PbGeSi2O8 (space group #6); PET-OMAD-S+D3(BJ) (machine-learned potential); unit cell volume 114.4 Å³; number of formula units Z 1; volume per atom 9.537 Å³
In2Al2NAs3 (space group P-4m2); DFT-PBEsol; unit cell volume (8 atoms) 175.8 Å³; volume per atom 21.97 Å³
wurtzite CdO (space group P63mc); TPSS; unit cell volume (4 atoms) 67.24 Å³
Fe4Ir3 (space group #139); PET-OMat-S (machine-learned potential); unit cell volume 182.0 Å³; number of formula units Z 2
ZnTe; rMS-RPBEl; unit cell volume 233.3 Å³; number of formula units Z 4
ZnSrCl4 (space group #88); DFT-PBEsol; unit cell volume (Z = 4) 590.6 Å³; volume per atom 24.61 Å³
InRhNbLi (space group #216); DFT-HSE06; unit cell volume 248.0 Å³; number of atoms in the cell 16
Zn6Ba2Si3 (space group #189); DFT-r2SCAN; unit cell volume (Z = 1) 228.4 Å³; volume per atom 20.76 Å³